DFT results

At the DFT (PBEsol) level, Sc₂SeP (R-3m, No. 166) shows a volume of the unit cell (hexagonal axes, 12 atoms) of 226.9 Å³.
According to PET-OMat-S (machine-learned potential), TlCuGa₂Te₄ (I-42m, No. 121) has a volume of the conventional unit cell of 544.6 Å³, a number of formula units Z of 2 and a volume per atom of 34.04 Å³.